Q: What does r²SCAN give for Zn$_{2}$(SeO$_{4}$)(TeO$_{3}$) [P2$_{1}$]?
A: The single-crystal elastic constant C44 is 18.5 GPa, the single-crystal elastic constant C55 is 28.7 GPa, the single-crystal elastic constant C66 is 24.4 GPa, the single-crystal elastic constant C15 is 17.6 GPa, the single-crystal elastic constant C25 is 7.2 GPa and the single-crystal elastic constant C35 is 19.7 GPa.

Task: estimate the HSE06+SOC result for electrons in Cu2SnS3 [Cmc21].
Answer: maximum power factor divided by relaxation time at 600 K with a Seebeck coefficient magnitude of at least 100 μV/K 3.8 ×10¹⁰ W/(m K² s) and maximum power factor divided by relaxation time at 900 K with a Seebeck coefficient magnitude of at least 100 μV/K 14 ×10¹⁰ W/(m K² s)

Task: estimate the r²SCAN+rVV10 result for Ca(111) on W-ended W2B(001) (CuAl2 structure).
Answer: W$_{sep}$ 2.34 J m⁻², adhesion work (no more than twice the surface energy of the metal) 1.12 J m⁻², contact angle 0 degrees and metal–substrate distance 2.62 Å

Q: What does r²SCAN give for YCoAl$_{5}$ intermetallic [P4/mmm] (uniaxial [100] strain of +3%, laterally clamped)?
A: The frequency of the lowest Γ-point optical mode (negative values denote imaginary frequencies) is 150.2 cm⁻¹.

Q: What does r²SCAN give for yttrium hafnium nitride (YHf$_{2}$N$_{3}$) [Immm]?
A: The modulus of rigidity is 168 GPa, the modulus of elasticity is 410 GPa, the Poisson coefficient is 0.22, the ρ is 10.9 g/cm³, the K is 241 GPa and the universal elastic anisotropy index is 0.12.

Q: What does Boltzmann equation in r²SCAN, with Ca's mass set to 87.6 give for CaBe2As2 [P-3m1] (temperature: 300, mass of: Ca, mass: 87.6)?
A: The off-diagonal share of the phonon thermal conductivity at 300 K from r2SCAN Boltzmann transport with one atomic species assigned a different mass is 0.44 %, the four-phonon contribution to the total scattering rate of heat-carrying phonons at 300 K with one element's mass modified (BTE, r2SCAN) is 18.5 %, the Λ$_{50}$ at 300 K (phonon BTE, r2SCAN, mass of one element changed) is 42.9 nm, the κ$_{L}$ along a at 300 K (BTE, r2SCAN, one element's mass modified) is 21.64 W/mK, the r2SCAN lattice thermal conductivity κ$_{lat}$ in the b direction at 300 K from the Boltzmann transport equation with one element's mass altered is 21.64 W/mK and the c-axis lattice thermal conductivity at 300 K from the Boltzmann transport equation in r2SCAN with the atomic mass of one element altered is 13.69 W/mK.

Q: What does MACE-MPA-0 (machine-learned potential) give for Zr4AsSe5 [C2/m] (+1.2% biaxial strain in the (001) plane)?
A: The energy relative to the unstrained structure is 2.647 meV atom⁻¹ and the half-trace of the in-plane stress tensor (compression negative) is 1.441 GPa.

Task: estimate the r²SCAN result for the (10$\bar{1}$2) surface of Ca$_{5}$Pt$_{3}$ intermetallic [P6$_{3}$/mcm].
Answer: surface energy γ 0.67 J m⁻²